Computed values

- Ni2AgCuIn2 (space group P3m1, No. 156): PBEsol cell volume V (Z = 1) 88.90 Å³, volume per atom 14.82 Å³
- Bi3InS6 (space group R3m): r2SCAN+rVV10 cell volume V (hexagonal axes) 756.0 Å³, number of atoms in the cell 30
- KAuS (space group Cmcm, No. 63): HSEsol cell volume V 325.8 Å³, number of formula units Z 4, volume per atom 27.15 Å³
- CaZnP (space group C2/m, No. 12): PBEsol+D3(BJ) cell volume V 236.1 Å³, number of atoms in the cell 12